Calculated properties

* TiNbO4 in P2_1/c: PBEsol+U (remark: has imaginary modes; without LO-TO splitting) highest-frequency Γ mode without LO–TO splitting 822 cm-1
* Cs2Cd2SSe2 in C2/m, fixed Rb2Cd2SSe2 cell: DFT (r2SCAN) (remark: without LO-TO splitting) highest-frequency Γ mode without LO–TO splitting 347 cm-1
* RbCdCl3 (rubidium cadmium chloride) in P6_3/mmc, (10-10) biaxial strain, ε = -0.75%: DFT-PBEsol (remark: without LO-TO splitting) highest-frequency Γ mode without LO–TO splitting 259 cm-1
* NbCo3Te4 in P-43m: SG4 (remark: without LO-TO splitting) highest-frequency Γ mode without LO–TO splitting 267 cm-1
* Ta7Co6 in R-3m: DFT (r2SCAN) (remark: without LO-TO splitting) highest-frequency Γ mode without LO–TO splitting 324 cm-1
* In6PAs4Sb in Pmm2: DFT-PBEsol (remark: without LO-TO splitting) highest-frequency Γ mode without LO–TO splitting 292 cm-1
* BaCa2SeO6 in R-3, (0001) biaxial strain, ε = -2%: PBE0 (remark: without LO-TO splitting) highest-frequency Γ mode without LO–TO splitting 744 cm-1
* Ti2Au2C in R-3m: MACE-MPA-0 (machine-learned potential) (remark: without LO-TO splitting) highest-frequency Γ mode without LO–TO splitting 468 cm-1
* W2C (ditungsten carbide) in P-31m: DFT (r2SCAN) (remark: without LO-TO splitting) highest-frequency Γ mode without LO–TO splitting 728 cm-1
* Ca3PtPd8 in R-3m: PET-OMAD-S (machine-learned potential) (remark: without LO-TO splitting) highest-frequency Γ mode without LO–TO splitting 272 cm-1
* MgPb3O4 in P-43m: PBEsol+D3 (remark: without LO-TO splitting) highest-frequency Γ mode without LO–TO splitting 443 cm-1
* SrFe2(P2O7)2 in P-1: r²SCAN+U (remark: without LO-TO splitting) highest-frequency Γ mode without LO–TO splitting 1233 cm-1